DFT results

r2SCAN meta-GGA run on calcium tin selenide Ca2SnSe3 [Imm2, no. 44] finished: volume of the conventional unit cell = 321.7 Å³, number of formula units Z = 2